Computed values

Q: What does r2SCAN give for AlCuHg<sub>2</sub>S<sub>4</sub> in I-4?
A: The electron effective mass is 0.11 m_e.

Task: estimate the LMBJ result for Ge<sub>3</sub>PbSSe<sub>3</sub> in Cm.
Answer: electron effective mass 0.27 m_e

Task: estimate the r2SCAN result for BiVO4 in C2/c.
Answer: electron effective mass 2.50 m_e

Q: What does r2SCAN give for NaLiNH in Pnma?
A: The electron effective mass is 0.38 m_e.

Q: What does r2SCAN give for F<sub>2</sub>H<sub>3</sub>K<sub>5</sub> in C2/m?
A: The electron effective mass is 1.00 m_e.

Q: What does r2SCAN give for ordered Cu<sub>3</sub>I<sub>0.5</sub>Br<sub>0.5</sub>O<sub>4</sub> in Fm-3m?
A: The electron effective mass is 3.00 m_e.

Task: estimate the r2SCAN+rVV10 result for ordered InGa<sub>0.5</sub>Al<sub>0.5</sub>O<sub>3</sub> in P-6m2.
Answer: electron effective mass 0.26 m_e

Q: What does r2SCAN+rVV10 give for Br<sub>10</sub>IrLu<sub>6</sub> in P-1?
A: The electron effective mass is 3.20 m_e.

Q: What does r2SCAN give for N<sub>4</sub>Sr<sub>3</sub>W in Pmn2<sub>1</sub>?
A: The electron effective mass is 1.10 m_e.

Task: estimate the r2SCAN+U result for FrMn<sub>2</sub>O<sub>4</sub> in P-1.
Answer: electron effective mass 2.00 m_e

Task: estimate the r2SCAN result for GeSe<sub>4</sub>Zn<sub>2</sub> in I-4.
Answer: electron effective mass 0.19 m_e

Task: estimate the r2SCAN+rVV10 result for KPaPbS<sub>4</sub> in Imma.
Answer: electron effective mass 7.40 m_e

Task: estimate the r2SCAN result for Ba<sub>4</sub>BiO<sub>8</sub>Sb in Cmmm.
Answer: electron effective mass 0.54 m_e

Q: What does MS0 give for ordered Ba<sub>0.5</sub>Sr<sub>0.5</sub>AuSi<sub>2</sub>P<sub>3</sub> in Pm?
A: The electron effective mass is 0.63 m_e.

Task: estimate the HISS result for NaO<sub>3</sub>U in Pm-3m.
Answer: electron effective mass 1.27 m_e

Q: What does r2SCAN+rVV10 give for C<sub>13</sub>H<sub>10</sub>Cl<sub>2</sub>N<sub>2</sub>O in C2/c?
A: The electron effective mass is 2.40 m_e.

Q: What does r2SCAN give for SbGaS2Se in Cmc21?
A: The electron effective mass is 0.59 m_e.

Q: What does r2SCAN+rVV10 give for K3OBr in P4/mbm?
A: The electron effective mass is 0.40 m_e.

Task: estimate the r2SCAN+D3(BJ) result for SSeSr in Cmcm (remark: doubtful: two programs disagree under rev-vdW-DF2).
Answer: electron effective mass 0.56 m_e

Q: What does LDA give for Al<sub>6</sub>SSe<sub>5</sub> in P3m1 (+3% (0001) biaxial strain, out-of-plane dimension fixed)?
A: The electron effective mass is 0.50 m_e.

Q: What does HISS give for CF<sub>3</sub>I in Cmce?
A: The electron effective mass is 6.90 m_e.

Q: What does r2SCAN+rVV10 give for K<sub>2</sub>OS<sub>3</sub>U in Immm?
A: The electron effective mass is 4.80 m_e.

Task: estimate the HSE06 result for AuF<sub>6</sub>P in C2/c.
Answer: electron effective mass 0.87 m_e

Q: What does r2SCAN+rVV10 give for Br<sub>6</sub>KNaRu in P312?
A: The electron effective mass is 5.20 m_e.

Q: What does PBEsol give for AgLa<sub>3</sub>O<sub>6</sub> in P2/m (remark: doubtful)?
A: The electron effective mass is 1.81 m_e.

Q: What does r2SCAN+rVV10 give for C<sub>6</sub>H<sub>16</sub>Br<sub>6</sub>N<sub>4</sub>O<sub>4</sub>Re in P-1?
A: The electron effective mass is 6.00 m_e.

Q: What does r2SCAN+rVV10 give for C<sub>8</sub>H<sub>8</sub>Br<sub>2</sub>N<sub>2</sub>O<sub>3</sub> in Cc?
A: The electron effective mass is 14.00 m_e.

Q: What does r2SCAN give for MgPb4S4Se in C2/m?
A: The electron effective mass is 0.24 m_e.

Q: What does optPBE-vdW give for ordered Mg<sub>0.5</sub>Zn<sub>0.5</sub>GeP<sub>2</sub> in I-4 (remark: doubtful)?
A: The electron effective mass is 0.22 m_e.

Q: What does r2SCAN+SOC give for AsTe<sub>2</sub>Tl in R3m (remark: doubtful: the gap is so narrow that the bands may be inverted)?
A: The electron effective mass is 0.18 m_e.

Q: What does r2SCAN+rVV10 give for Fr2AgSbI6 in Fm-3m?
A: The electron effective mass is 0.21 m_e.

Task: estimate the N12 result for CdH<sub>6</sub>IrLi in F-43m.
Answer: electron effective mass 0.56 m_e